Crystal  Space group  Case  Theory  Remark  Result  experiment
Li8Ag32AuF39  No. 75  -  r2SCAN  -  calculated density 7.04 g cm⁻³; energy above the convex hull of competing phases 46 meV atom⁻¹; atomisation energy per atom 3.27 eV atom⁻¹  -
Fe7Al3  R-3m  -  r2SCAN  -  calculated density 6.42 g cm⁻³; energy above the convex hull of competing phases 73 meV atom⁻¹; atomisation energy per atom 4.48 eV atom⁻¹; D(E_F) 0.99 per eV per atom  -
ZnMoO2  No. 166  -  r2SCAN+U  -  calculated density 5.97 g cm⁻³  -
Ni2Sc2Te5  No. 166  -  r2SCAN+rVV10  -  calculated density 6.88 g cm⁻³; energy above the convex hull of competing phases 191 meV atom⁻¹; atomisation energy per atom 4.12 eV atom⁻¹; D(E_F) 0.49 per eV per atom  -
Hg6Tl2Te  No. 69  -  r2SCAN  -  calculated density 10.82 g cm⁻³; atomisation energy per atom 1.11 eV atom⁻¹; D(E_F) 0.20 per eV per atom  -
ilmenite-type LiAsO3  -  -  r2SCAN  -  calculated density 4.54 g cm⁻³; energy above the convex hull of competing phases -39 meV atom⁻¹; atomisation energy per atom 4.31 eV atom⁻¹  LiAsO3 (C2/c): density = 3.66 g/cm³ (single crystal, pycnometry)
C15 HfW2  Fd-3m  -  r2SCAN  -  calculated density 16.62 g cm⁻³; energy above the convex hull of competing phases -166 meV atom⁻¹; atomisation energy per atom 7.60 eV atom⁻¹; D(E_F) 0.36 per eV per atom  density = 17.03 g/cm³ (Cu2Mg type)
amorphous Co64Fe12Zr9B15 (at.%)  -  -  r2SCAN  a learned potential made the glass  mass density (ρ) 8.06 g cm⁻³  -
ε-Bi2O3  -  ISPIN = 1  r2SCAN+rVV10  -  calculated density 8.94 g cm⁻³; atomisation energy per atom 4.06 eV atom⁻¹  Bi2O3 (P21/c): cohesive energy = 3.61 eV per atom (heats of formation); Bi2O3 (α (bismite), P21/c): density = 9.371 g/cm³ (298 K, X-ray density)
antipovite (Cu5O2(PO4)2)  -  -  r2SCAN+U+rVV10  -  calculated density 4.89 g cm⁻³; energy above the convex hull of competing phases 13 meV atom⁻¹  -
Ba4Al6O13  No. 217  -  PBEsol  -  calculated density 3.81 g cm⁻³; energy above the convex hull of competing phases 27 meV atom⁻¹  -
Cu4O(PO4)2  No. 62  -  r2SCAN+U  -  calculated density 4.48 g cm⁻³; energy above the convex hull of competing phases 3 meV atom⁻¹  -